First-principles data

Within r2SCAN, Zn2RhLa (Pmmn) is found to have an E_above_hull of 90 meV atom⁻¹, a cohesion energy of 3.62 eV/atom, a D(E_F) of 0.41 per eV per atom, a γ_band of 3.84 mJ/(mol K²) and a density ρ of 7.99 g/cm³.
Zn2Li4F9 (P-3c1) was studied in r2SCAN, where its E_above_hull equals 29 meV atom⁻¹, its cohesion energy equals 3.85 eV/atom, its D(E_F) equals 0.57 per eV per atom, its γ_band equals 20.1 mJ/(mol K²) and its density ρ equals 3.71 g/cm³.
AlGaMgSc (Pmmm) was studied in r2SCAN, where its E_above_hull equals 28 meV atom⁻¹, its cohesion energy equals 3.47 eV/atom, its D(E_F) equals 0.28 per eV per atom, its γ_band equals 2.60 mJ/(mol K²) and its density ρ equals 3.79 g/cm³.
Within r2SCAN+U, Sr3Mn2AmO8 (Amm2) is found to have an E_above_hull of 26 meV atom⁻¹, a D(E_F) of 0.16 per eV per atom, a γ_band of 5.2 mJ/(mol K²), a density ρ of 6.77 g/cm³ and a formation energy with SOC of -2.801 eV/atom.
Within r2SCAN, IrRu3Ti4 (Pmmm) is found to have an E_above_hull of 10 meV atom⁻¹, a cohesion energy of 6.46 eV/atom, a D(E_F) of 0.36 per eV per atom, a γ_band of 6.72 mJ/(mol K²), a density ρ of 9.84 g/cm³ and a formation energy with SOC of -0.863 eV/atom.
MnTi2F9 (C2/m) was studied in r2SCAN+U, where its E_above_hull equals 30 meV atom⁻¹, its D(E_F) equals 0.16 per eV per atom, its γ_band equals 4.4 mJ/(mol K²) and its density ρ equals 2.87 g/cm³.
Sc2Ag8Zn (C2/m) was studied in r2SCAN, where its E_above_hull equals 73 meV atom⁻¹, its cohesion energy equals 3.07 eV/atom, its D(E_F) equals 0.39 per eV per atom, its γ_band equals 10.0 mJ/(mol K²) and its density ρ equals 8.63 g/cm³.
Within r2SCAN, Au4Ca4Sr3 (Immm) is found to have an E_above_hull of 34 meV atom⁻¹, a cohesion energy of 3.13 eV/atom, a D(E_F) of 0.70 per eV per atom, a γ_band of 18.1 mJ/(mol K²), a density ρ of 5.93 g/cm³ and a formation energy with SOC of -0.649 eV/atom.
CuInSn (P21/m) was studied in r2SCAN, where its E_above_hull equals 73 meV atom⁻¹, its cohesion energy equals 3.15 eV/atom, its D(E_F) equals 0.28 per eV per atom, its γ_band equals 2.01 mJ/(mol K²), its density ρ equals 7.61 g/cm³ and its formation energy with SOC equals 0.034 eV/atom.
Within r2SCAN, In3Nb2Ti4 (C2/m) is found to have an E_above_hull of 74 meV atom⁻¹, a cohesion energy of 4.45 eV/atom, a D(E_F) of 0.67 per eV per atom, a γ_band of 14.13 mJ/(mol K²) and a density ρ of 7.06 g/cm³.
Within r2SCAN, SnGa3Ni4Y2 (P-4m2) is found to have an E_above_hull of 39 meV atom⁻¹, a cohesion energy of 4.43 eV/atom, a D(E_F) of 0.60 per eV per atom, a γ_band of 14.0 mJ/(mol K²), a density ρ of 7.35 g/cm³ and a formation energy with SOC of -0.566 eV/atom.
Within r2SCAN, Ni9LaSr2 (R-3m) is found to have an E_above_hull of 74 meV atom⁻¹, a cohesion energy of 4.18 eV/atom, a D(E_F) of 0.61 per eV per atom, a γ_band of 17.3 mJ/(mol K²) and a density ρ of 7.63 g/cm³.